Computed values

We ran r2SCAN+rVV10 with HSE06 band edges on Te$_\text{i}$ in InScTe$_{3}$ (Cmc2$_{1}$, No. 36) (under the most favorable growth conditions for the defect) (remark: further charges may be stable) and found that its defect formation energy of the +4 charge state for E$_{F}$ at the valence band edge is 2.08 eV, its defect formation energy of the +3 charge state for E$_{F}$ at the valence band edge is 1.92 eV, its defect formation energy of the +2 charge state for E$_{F}$ at the valence band edge is 1.66 eV, its defect formation energy of the +1 charge state for E$_{F}$ at the valence band edge is 1.63 eV, its defect formation energy of the 0 charge state for E$_{F}$ at the valence band edge is 1.77 eV and its defect formation energy of the -1 charge state for E$_{F}$ at the valence band edge is 2.78 eV. We ran r2SCAN with HSE06 band edges on Ge on B's site in Li3BO3 (P21/c) (in the growth that favours it most) (remark: further charges may be stable) and found that its defect formation energy of the 0 charge state for E$_{F}$ at the valence band edge is 2.78 eV and its defect formation energy of the -1 charge state for E$_{F}$ at the valence band edge is 6.80 eV. We ran r2SCAN with HSE06 band edges on Cl$_\text{O}$ in BaAl$_{2}$P$_{4}$O$_{14}$ (P$\bar{1}$, No. 2) (2i site, fractional coordinates 0.07, 0.68, 0.26, growth regime where this defect forms most readily) and found that its defect formation energy of the +1 charge state for E$_{F}$ at the valence band edge is -1.40 eV, its defect formation energy of the 0 charge state for E$_{F}$ at the valence band edge is 3.18 eV, its defect formation energy of the -1 charge state for E$_{F}$ at the valence band edge is 6.76 eV, its defect formation energy of the -2 charge state for E$_{F}$ at the valence band edge is 14.35 eV and its defect formation energy of the -3 charge state for E$_{F}$ at the valence band edge is 22.16 eV. We ran r2SCAN+rVV10 with HSE06 band edges on V$_\text{Be}$ in BeZnTe$_{2}$ (Pmn2$_{1}$, No. 31) (under the most favorable growth conditions for the defect) (remark: further charges may be stable) and found that its defect formation energy of the -1 charge state for E$_{F}$ at the valence band edge is 1.88 eV and its defect formation energy of the -2 charge state for E$_{F}$ at the valence band edge is 2.29 eV. We ran r2SCAN with HSE06 band edges on V$_\text{Al}$ in kyanite (Al$_{2}$SiO$_{5}$) (P$\bar{1}$, No. 2) (2i site, fractional coordinates 0.04, 0.32, 0.3, growth regime where this defect forms most readily) (remark: further charges may be stable) and found that its defect formation energy of the -2 charge state for E$_{F}$ at the valence band edge is 9.61 eV and its defect formation energy of the -3 charge state for E$_{F}$ at the valence band edge is 13.36 eV. We ran r2SCAN with HSE06 band edges on V$_\text{Se}$ in Ga$_{3}$CuAs$_{2}$Se$_{2}$ (P$\bar{4}$m2, No. 115) (under the most favorable growth conditions for the defect) and found that its defect formation energy of the -1 charge state for E$_{F}$ at the valence band edge is 3.22 eV and its defect formation energy of the -2 charge state for E$_{F}$ at the valence band edge is 3.44 eV. When Sm$_\text{Ba}$ in NaCl-type barium telluride (under the most favorable growth conditions for the defect) is calculated with r2SCAN+rVV10 with HSE06 band edges, the defect formation energy of the +1 charge state for E$_{F}$ at the valence band edge is -1.68 eV and the defect formation energy of the 0 charge state for E$_{F}$ at the valence band edge is 0.58 eV. We ran r2SCAN+rVV10 with HSE06 band edges on Te vacancy in BaMgTe2 (Pnma) (site 4c at 0.13 0.25 0.75, in the growth that favours it most) and found that its defect formation energy of the +2 charge state for E$_{F}$ at the valence band edge is -1.45 eV. We ran r2SCAN with HSE06 band edges on Al$_\text{Y}$ in yttrium orthoaluminate perovskite (under the most favorable growth conditions for the defect) and found that its defect formation energy of the +2 charge state for E$_{F}$ at the valence band edge is 0.81 eV, its defect formation energy of the +1 charge state for E$_{F}$ at the valence band edge is 1.28 eV, its defect formation energy of the 0 charge state for E$_{F}$ at the valence band edge is 2.46 eV, its defect formation energy of the -1 charge state for E$_{F}$ at the valence band edge is 8.62 eV and its defect formation energy of the -2 charge state for E$_{F}$ at the valence band edge is 14.93 eV. When O$_\text{Sb}$ in InCdSbTe (R3m, No. 160) (under the most favorable growth conditions for the defect) is calculated with r2SCAN+rVV10 with HSE06 band edges, the defect formation energy of the +1 charge state for E$_{F}$ at the valence band edge is 1.67 eV, the defect formation energy of the 0 charge state for E$_{F}$ at the valence band edge is 2.42 eV, the defect formation energy of the -1 charge state for E$_{F}$ at the valence band edge is 3.21 eV, the defect formation energy of the -2 charge state for E$_{F}$ at the valence band edge is 4.40 eV and the defect formation energy of the -3 charge state for E$_{F}$ at the valence band edge is 5.64 eV. We ran r2SCAN+rVV10 with HSE06 band edges on Nb$_\text{Sn}$ in 2H-tin(IV) sulfide (under the most favorable growth conditions for the defect) and found that its defect formation energy of the +1 charge state for E$_{F}$ at the valence band edge is -0.29 eV, its defect formation energy of the 0 charge state for E$_{F}$ at the valence band edge is 0.93 eV, its defect formation energy of the -1 charge state for E$_{F}$ at the valence band edge is 3.02 eV and its defect formation energy of the -3 charge state for E$_{F}$ at the valence band edge is 8.18 eV. When N$_\text{S}$ in gudmundite (FeSbS) (under the most favorable growth conditions for the defect) is calculated with r2SCAN with HSE06 band edges (remark: further charges may be stable), the defect formation energy of the +2 charge state for E$_{F}$ at the valence band edge is 1.25 eV, the defect formation energy of the +1 charge state for E$_{F}$ at the valence band edge is 1.96 eV, the defect formation energy of the 0 charge state for E$_{F}$ at the valence band edge is 2.55 eV and the defect formation energy of the -1 charge state for E$_{F}$ at the valence band edge is 3.44 eV. We ran r2SCAN+rVV10 with HSE06 band edges on O on F's site in BaSb2F12 (P-1) (site 2i at 0.13 0.46 0.85, in the growth that favours it most) (remark: further charges may be stable) and found that its defect formation energy of the +3 charge state for E$_{F}$ at the valence band edge is -1.83 eV, its defect formation energy of the +2 charge state for E$_{F}$ at the valence band edge is -0.79 eV, its defect formation energy of the +1 charge state for E$_{F}$ at the valence band edge is 0.49 eV, its defect formation energy of the 0 charge state for E$_{F}$ at the valence band edge is 1.99 eV and its defect formation energy of the -1 charge state for E$_{F}$ at the valence band edge is 6.25 eV. We ran r2SCAN with HSE06 band edges on C$_\text{P}$ in CdP$_{4}$ (cadmium tetraphosphide) (P2$_{1}$/c, No. 14) (Wyckoff site 4e at 0.4, 0.6, 0.1, growth conditions giving the lowest defect formation energy) and found that its defect formation energy of the +1 charge state for E$_{F}$ at the valence band edge is 2.42 eV, its defect formation energy of the 0 charge state for E$_{F}$ at the valence band edge is 2.03 eV and its defect formation energy of the -1 charge state for E$_{F}$ at the valence band edge is 2.12 eV. When Br$_\text{S}$ in Tl$_{3}$SbS$_{3}$ (R3m, No. 160) (under the most favorable growth conditions for the defect) is calculated with r2SCAN+rVV10 with HSE06 band edges (remark: further charges may be stable), the defect formation energy of the +1 charge state for E$_{F}$ at the valence band edge is -0.28 eV and the defect formation energy of the -1 charge state for E$_{F}$ at the valence band edge is 3.24 eV. We ran r2SCAN+rVV10 with HSE06 band edges on F on S's site in Ba2SeS (R-3m) (in the growth that favours it most) (remark: further charges may be stable) and found that its defect formation energy of the +1 charge state for E$_{F}$ at the valence band edge is -1.87 eV and its defect formation energy of the 0 charge state for E$_{F}$ at the valence band edge is 1.00 eV. We ran r2SCAN with HSE06 band edges on Co on Ba's site in Ba4B2ON4 (Cmce) (site 8f at 0 0.19 0.31, in the growth that favours it most) and found that its defect formation energy of the +3 charge state for E$_{F}$ at the valence band edge is 1.69 eV, its defect formation energy of the 0 charge state for E$_{F}$ at the valence band edge is 3.01 eV, its defect formation energy of the -1 charge state for E$_{F}$ at the valence band edge is 5.30 eV and its defect formation energy of the -2 charge state for E$_{F}$ at the valence band edge is 8.42 eV. When B$_\text{Si}$ in CNAS (NbAl$_{3}$Ca$_{3}$Si$_{2}$O$_{14}$) (under the most favorable growth conditions for the defect) is calculated with r2SCAN with HSE06 band edges, the defect formation energy of the +2 charge state for E$_{F}$ at the valence band edge is -0.41 eV, the defect formation energy of the +1 charge state for E$_{F}$ at the valence band edge is 0.37 eV, the defect formation energy of the 0 charge state for E$_{F}$ at the valence band edge is 1.45 eV and the defect formation energy of the -1 charge state for E$_{F}$ at the valence band edge is 3.38 eV. When a vanadium-on-copper substitution in ordered Ba$_{0.5}$Sr$_{0.5}$CuSeF (P4mm, No. 99) (under the most favorable growth conditions for the defect) is calculated with r2SCAN with HSE06 band edges, the defect formation energy of the +1 charge state for E$_{F}$ at the valence band edge is 1.73 eV, the defect formation energy of the 0 charge state for E$_{F}$ at the valence band edge is 3.30 eV, the defect formation energy of the -1 charge state for E$_{F}$ at the valence band edge is 5.24 eV and the defect formation energy of the -2 charge state for E$_{F}$ at the valence band edge is 7.78 eV. We ran r2SCAN with HSE06 band edges on V$_\text{Zn}$ in ordered Hg$_{0.5}$Zn$_{0.5}$S (P$\bar{4}$m2, No. 115) (under the most favorable growth conditions for the defect) (remark: further charges may be stable) and found that its defect formation energy of the +4 charge state for E$_{F}$ at the valence band edge is 0.32 eV, its defect formation energy of the +3 charge state for E$_{F}$ at the valence band edge is 0.69 eV, its defect formation energy of the +2 charge state for E$_{F}$ at the valence band edge is 0.76 eV, its defect formation energy of the +1 charge state for E$_{F}$ at the valence band edge is 1.71 eV, its defect formation energy of the 0 charge state for E$_{F}$ at the valence band edge is 1.95 eV and its defect formation energy of the -2 charge state for E$_{F}$ at the valence band edge is 3.09 eV. We ran r2SCAN+rVV10 with HSE06 band edges on N$_\text{Te}$ in BeZn$_{3}$Te$_{4}$ (P$\bar{4}$3m, No. 215) (under the most favorable growth conditions for the defect) and found that its defect formation energy of the 0 charge state for E$_{F}$ at the valence band edge is 3.90 eV and its defect formation energy of the -1 charge state for E$_{F}$ at the valence band edge is 4.00 eV. When Si on Al's site in In2AlAs3 (I-4m2) (in the growth that favours it most) is calculated with r2SCAN+rVV10 with HSE06 band edges, the defect formation energy of the +1 charge state for E$_{F}$ at the valence band edge is -0.21 eV and the defect formation energy of the 0 charge state for E$_{F}$ at the valence band edge is 0.90 eV. When C$_\text{N}$ in wurtsalt ZrZnN$_{2}$ (1c: 2/3, 1/3, 0.19, μ$_{i}$ fixed by equilibrium with the host's decomposition phases) is calculated with r2SCAN with HSE06 band edges (remark: further charges may be stable), the defect formation energy of the 0 charge state for E$_{F}$ at the valence band edge is 2.85 eV and the defect formation energy of the -1 charge state for E$_{F}$ at the valence band edge is 3.55 eV. We ran r2SCAN+rVV10 with HSE06 band edges on V$_\text{Sb}$ in Al$_{2}$Cs$_{3}$Sb$_{3}$ (P2$_{1}$/m, No. 11) (Wyckoff site 2e at 0.68, 0.25, 0.27, growth conditions giving the lowest defect formation energy) (remark: further charges may be stable) and found that its defect formation energy of the +3 charge state for E$_{F}$ at the valence band edge is 0.53 eV, its defect formation energy of the +2 charge state for E$_{F}$ at the valence band edge is 0.55 eV and its defect formation energy of the +1 charge state for E$_{F}$ at the valence band edge is 0.34 eV. When Mg on Zn's site in Mg5ZnO6 (C2/m) (in the growth that favours it most) is calculated with r2SCAN with HSE06 band edges (remark: Its formation energy is below zero at every Fermi level, so either the crystal takes up this defect in bulk, or a competing phase that would limit it isn't listed), the defect formation energy of the 0 charge state for E$_{F}$ at the valence band edge is -0.27 eV. When C$_\text{N}$ in ordered Sc$_{0.25}$Ga$_{0.75}$N (Cm, No. 8) (2a site at x = 0.31, y = 0, z = 0.3, growth conditions giving the lowest defect formation energy) is calculated with r2SCAN with HSE06 band edges, the defect formation energy of the +2 charge state for E$_{F}$ at the valence band edge is 1.00 eV, the defect formation energy of the +1 charge state for E$_{F}$ at the valence band edge is 1.62 eV, the defect formation energy of the 0 charge state for E$_{F}$ at the valence band edge is 2.28 eV and the defect formation energy of the -1 charge state for E$_{F}$ at the valence band edge is 3.45 eV. When V$_\text{F}$ in GaMgF$_{5}$ (C222$_{1}$, No. 20) (Wyckoff 8c, x = 0.2, y = 0.1, z = 1.0, in the chemical potential limit that most favors the defect) is calculated with r2SCAN with HSE06 band edges (remark: further charges may be stable), the defect formation energy of the +1 charge state for E$_{F}$ at the valence band edge is -4.19 eV, the defect formation energy of the 0 charge state for E$_{F}$ at the valence band edge is 2.01 eV and the defect formation energy of the -1 charge state for E$_{F}$ at the valence band edge is 8.43 eV. When interstitial O in RbGaCr2O8 (C2/m) (in equilibrium with the phases into which the crystal would decompose) is calculated with r2SCAN with HSE06 band edges (remark: further charges may be stable), the defect formation energy of the +3 charge state for E$_{F}$ at the valence band edge is 1.38 eV, the defect formation energy of the +2 charge state for E$_{F}$ at the valence band edge is 0.88 eV, the defect formation energy of the +1 charge state for E$_{F}$ at the valence band edge is 0.75 eV, the defect formation energy of the 0 charge state for E$_{F}$ at the valence band edge is 2.46 eV and the defect formation energy of the -1 charge state for E$_{F}$ at the valence band edge is 5.83 eV. We ran r2SCAN+rVV10 with HSE06 band edges on V$_\text{Sc}$ in ScAgP$_{2}$Se$_{6}$ (P$\bar{3}$1c, No. 163) (under the most favorable growth conditions for the defect) (remark: further charges may be stable) and found that its defect formation energy of the -2 charge state for E$_{F}$ at the valence band edge is 2.99 eV and its defect formation energy of the -3 charge state for E$_{F}$ at the valence band edge is 4.54 eV. We ran r2SCAN+rVV10 with HSE06 band edges on Cl$_\text{i}$ in orthorhombic AgCsCl$_{2}$ (under the most favorable growth conditions for the defect) (remark: further charges may be stable) and found that its defect formation energy of the 0 charge state for E$_{F}$ at the valence band edge is 1.04 eV and its defect formation energy of the -1 charge state for E$_{F}$ at the valence band edge is 2.77 eV. We ran r2SCAN+rVV10 with HSE06 band edges on interstitial La in La4N2Se3 (C2/c) (in the growth that favours it most) (remark: further charges may be stable) and found that its defect formation energy of the +3 charge state for E$_{F}$ at the valence band edge is -2.71 eV, its defect formation energy of the +2 charge state for E$_{F}$ at the valence band edge is -0.83 eV, its defect formation energy of the +1 charge state for E$_{F}$ at the valence band edge is 1.51 eV, its defect formation energy of the 0 charge state for E$_{F}$ at the valence band edge is 3.71 eV and its defect formation energy of the -2 charge state for E$_{F}$ at the valence band edge is 8.95 eV. We ran r2SCAN with HSE06 band edges on V$_\text{Cu}$ in CuAlS$_{2}$ (copper aluminum sulfide) (P$\bar{4}$m2, No. 115) (under the most favorable growth conditions for the defect) and found that its defect formation energy of the 0 charge state for E$_{F}$ at the valence band edge is 0.62 eV and its defect formation energy of the -1 charge state for E$_{F}$ at the valence band edge is 0.85 eV.